DFT results

- HfTi₅N₅ (C2/m): r2SCAN density ρ 6.84 g/cm3, energy above the convex hull of competing phases 37 meV per atom, energy of cohesion 6.70 eV atom⁻¹, N(E_F) 0.50 per eV per atom